Computed values

[GFN1-xTB (tight binding)] monoclinic NbPtS4 in P2/m: conventional cell volume (6 atoms) = 97.72 Å³
[LDA] orthorhombic Ti2N2ClBr in Pmm2: conventional cell volume = 98.90 Å³, number of formula units Z = 1
[r2SCAN] tetragonal BaHg2Sn2 in P4/nmm: conventional cell volume (Z = 2) = 296.3 Å³, volume per atom = 29.63 Å³
[HSE06+D3] orthorhombic Sn2SSe3 in Pmn2_1: conventional cell volume = 312.0 Å³, number of formula units Z = 2
[r2SCAN] rhombohedral Ca2Mn3Sb2O12 in R3: conventional cell volume (hexagonal axes) = 684.0 Å³, number of atoms in the cell = 57
[PBEsol] tetragonal Al4PAs2Sb in I-42m: conventional cell volume (16 atoms) = 379.0 Å³
[PBE+D3(BJ)] monoclinic AlPS2Te2 in C2: conventional cell volume = 341.5 Å³, number of formula units Z = 2
[r2SCAN] trigonal Au4Cd3Zn in P-3m1: conventional cell volume = 154.8 Å³, number of formula units Z = 1
[r2SCAN+rVV10] orthorhombic KBa3SnSb in Pmc2_1: conventional cell volume = 511.7 Å³, number of atoms in the cell = 12, volume per atom = 42.64 Å³
[PBEsol] Zn2Sn2S3Se in R3m: conventional cell volume (hexagonal axes) = 550.8 Å³, number of formula units Z = 3, volume per atom = 22.95 Å³
[r2SCAN+rVV10] tetragonal Li2AgAsS4 in I-42m: conventional cell volume (16 atoms) = 327.4 Å³
[r2SCAN] trigonal Hg2Pb4SeTe5 in P3m1: conventional cell volume = 498.5 Å³, number of formula units Z = 1
[HISS] cubic Pt6MgAl in Fm-3m: conventional cell volume = 469.1 Å³, number of atoms in the cell = 32, volume per atom = 14.66 Å³
[PBEsol] cubic Sr4Ga6O12S in I-43m: conventional cell volume (Z = 2) = 850.6 Å³, volume per atom = 18.49 Å³
[r2SCAN] orthorhombic LaRh2B in Cmcm: conventional cell volume (Z = 4) = 263.0 Å³
[r2SCAN] K2Tl2CdF6 in C2/m: conventional cell volume (Z = 2) = 446.2 Å³, volume per atom = 20.28 Å³